{"compound": "tetragonal Nb3B2", "space_group": "P4/mbm", "method": "HISS", "unit cell volume (10 atoms) [Å³]": 124.8}
{"compound": "cubic HgSb3", "space_group": "Pm-3m", "method": "PBE", "cell volume V [Å³]": 109.3, "number of formula units Z": 1}